Calculated properties

crystal  theory  remark  result
Ge38Sb26Se36 glass  r²SCAN+rVV10  a learned potential made the glass  harmonic heat capacity (500 K) 0.280 J/(g K); harmonic heat capacity (600 K) 0.281 J/(g K)
41.8Al2O3·36.9SiO2·21.3ZrO2 glass  r²SCAN+rVV10  a learned potential made the glass  harmonic heat capacity (100 K) 0.217 J/(g K); harmonic heat capacity (150 K) 0.365 J/(g K); harmonic heat capacity (200 K) 0.492 J/(g K); harmonic heat capacity (250 K) 0.596 J/(g K); harmonic heat capacity (300 K) 0.679 J/(g K); harmonic heat capacity (400 K) 0.797 J/(g K)
Si0.86Mg0.14O1.353N0.338 glass  r²SCAN+rVV10  a learned potential made the glass  harmonic heat capacity (100 K) 0.241 J/(g K); harmonic heat capacity (150 K) 0.398 J/(g K); harmonic heat capacity (200 K) 0.533 J/(g K); harmonic heat capacity (250 K) 0.646 J/(g K); harmonic heat capacity (300 K) 0.741 J/(g K); harmonic heat capacity (400 K) 0.884 J/(g K)
63.8Al2O3·27.6HfO2·8.6Lu2O3 glass  r²SCAN+rVV10  a learned potential made the glass  harmonic heat capacity (500 K) 0.599 J/(g K); harmonic heat capacity (600 K) 0.628 J/(g K)
Si0.5Ca0.27B0.14Y0.09O0.824N0.527 glass  r²SCAN+rVV10  a learned potential made the glass  harmonic heat capacity (500 K) 0.864 J/(g K); harmonic heat capacity (600 K) 0.914 J/(g K)
amorphous Sb35Se38Te27  r²SCAN+rVV10  a learned potential made the glass  harmonic heat capacity (500 K) 0.230 J/(g K); harmonic heat capacity (600 K) 0.231 J/(g K)
53.8Ta2O5·46.2SiO2 glass  r²SCAN+rVV10  a learned potential made the glass  harmonic heat capacity (500 K) 0.412 J/(g K); harmonic heat capacity (600 K) 0.430 J/(g K)
Si0.85Sr0.15O0.705N0.763 glass  r²SCAN+rVV10  a learned potential made the glass  harmonic heat capacity (500 K) 0.826 J/(g K); harmonic heat capacity (600 K) 0.880 J/(g K)
amorphous Zr36La26Si26Ti12 oxide  r²SCAN+rVV10  a learned potential made the glass  harmonic heat capacity (100 K) 0.191 J/(g K); harmonic heat capacity (150 K) 0.289 J/(g K); harmonic heat capacity (200 K) 0.364 J/(g K); harmonic heat capacity (250 K) 0.421 J/(g K); harmonic heat capacity (300 K) 0.464 J/(g K); harmonic heat capacity (400 K) 0.522 J/(g K)
42.9La2O3·50TiO2·7.1SiO2 glass  r²SCAN+rVV10  a learned potential made the glass  harmonic heat capacity (100 K) 0.189 J/(g K); harmonic heat capacity (150 K) 0.274 J/(g K); harmonic heat capacity (200 K) 0.335 J/(g K); harmonic heat capacity (250 K) 0.379 J/(g K); harmonic heat capacity (300 K) 0.411 J/(g K); harmonic heat capacity (400 K) 0.451 J/(g K)
Ag7Sb43Se50 glass  r²SCAN+rVV10  a learned potential made the glass  harmonic heat capacity (100 K) 0.197 J/(g K); harmonic heat capacity (150 K) 0.223 J/(g K); harmonic heat capacity (200 K) 0.234 J/(g K); harmonic heat capacity (250 K) 0.240 J/(g K); harmonic heat capacity (300 K) 0.243 J/(g K); harmonic heat capacity (400 K) 0.247 J/(g K)
Si0.8B0.2O0.438N0.975 glass  r²SCAN+rVV10  a learned potential made the glass  harmonic heat capacity (100 K) 0.183 J/(g K); harmonic heat capacity (150 K) 0.336 J/(g K); harmonic heat capacity (200 K) 0.479 J/(g K); harmonic heat capacity (250 K) 0.606 J/(g K); harmonic heat capacity (300 K) 0.716 J/(g K); harmonic heat capacity (400 K) 0.885 J/(g K)
Si13Sb51Te36 glass  r²SCAN+rVV10  a learned potential made the glass  harmonic heat capacity (500 K) 0.220 J/(g K); harmonic heat capacity (600 K) 0.221 J/(g K)
amorphous Fe68B21Co11  r2SCAN meta-GGA  a learned potential made the glass  harmonic heat capacity (500 K) 0.502 J/(g K); harmonic heat capacity (600 K) 0.511 J/(g K)
74HfO2·26SrO glass  r²SCAN+rVV10  a learned potential made the glass  harmonic heat capacity (100 K) 0.133 J/(g K); harmonic heat capacity (150 K) 0.191 J/(g K); harmonic heat capacity (200 K) 0.236 J/(g K); harmonic heat capacity (250 K) 0.268 J/(g K); harmonic heat capacity (300 K) 0.292 J/(g K); harmonic heat capacity (400 K) 0.322 J/(g K)
amorphous Zr oxynitride with 50% N  r²SCAN+rVV10  a learned potential made the glass  harmonic heat capacity (100 K) 0.166 J/(g K); harmonic heat capacity (150 K) 0.260 J/(g K); harmonic heat capacity (200 K) 0.334 J/(g K); harmonic heat capacity (250 K) 0.387 J/(g K); harmonic heat capacity (300 K) 0.426 J/(g K); harmonic heat capacity (400 K) 0.476 J/(g K)
83SnO2·11.7In2O3·5.3Ga2O3 glass  r²SCAN+rVV10  a learned potential made the glass  harmonic heat capacity (100 K) 0.158 J/(g K); harmonic heat capacity (150 K) 0.236 J/(g K); harmonic heat capacity (200 K) 0.297 J/(g K); harmonic heat capacity (250 K) 0.343 J/(g K); harmonic heat capacity (300 K) 0.377 J/(g K); harmonic heat capacity (400 K) 0.420 J/(g K)
84La2O3·16Al2O3 glass  r²SCAN+rVV10  a learned potential made the glass  harmonic heat capacity (500 K) 0.398 J/(g K); harmonic heat capacity (600 K) 0.407 J/(g K)
amorphous Sb60As8S32  r²SCAN+rVV10  a learned potential made the glass  harmonic heat capacity (100 K) 0.199 J/(g K); harmonic heat capacity (150 K) 0.234 J/(g K); harmonic heat capacity (200 K) 0.251 J/(g K); harmonic heat capacity (250 K) 0.260 J/(g K); harmonic heat capacity (300 K) 0.266 J/(g K); harmonic heat capacity (400 K) 0.271 J/(g K)
Si74N17O9 glass (ρ = 2.383 g/cm³)  r²SCAN+rVV10  a learned potential made the glass  harmonic heat capacity (500 K) 0.880 J/(g K); harmonic heat capacity (600 K) 0.916 J/(g K)
20Li2O-80GeO2 glass (mol%)  r²SCAN+rVV10  a learned potential made the glass  harmonic heat capacity (100 K) 0.238 J/(g K); harmonic heat capacity (150 K) 0.360 J/(g K); harmonic heat capacity (200 K) 0.457 J/(g K); harmonic heat capacity (250 K) 0.533 J/(g K); harmonic heat capacity (300 K) 0.592 J/(g K); harmonic heat capacity (400 K) 0.672 J/(g K)
43.8ZrO2·26HfO2·26TiO2·4.2Ta2O5 glass  r²SCAN+rVV10  a learned potential made the glass  harmonic heat capacity (100 K) 0.154 J/(g K); harmonic heat capacity (150 K) 0.241 J/(g K); harmonic heat capacity (200 K) 0.309 J/(g K); harmonic heat capacity (250 K) 0.360 J/(g K); harmonic heat capacity (300 K) 0.398 J/(g K); harmonic heat capacity (400 K) 0.446 J/(g K)
amorphous Ni55Mo45  r2SCAN meta-GGA  a learned potential made the glass  harmonic heat capacity (100 K) 0.194 J/(g K); harmonic heat capacity (150 K) 0.254 J/(g K); harmonic heat capacity (200 K) 0.283 J/(g K); harmonic heat capacity (250 K) 0.299 J/(g K); harmonic heat capacity (300 K) 0.308 J/(g K); harmonic heat capacity (400 K) 0.317 J/(g K)
47.7Li2O-52.3B2O3 glass (mol%)  r²SCAN+rVV10  a learned potential made the glass  harmonic heat capacity (100 K) 0.386 J/(g K); harmonic heat capacity (150 K) 0.624 J/(g K); harmonic heat capacity (200 K) 0.833 J/(g K); harmonic heat capacity (250 K) 1.01 J/(g K); harmonic heat capacity (300 K) 1.15 J/(g K); harmonic heat capacity (400 K) 1.37 J/(g K)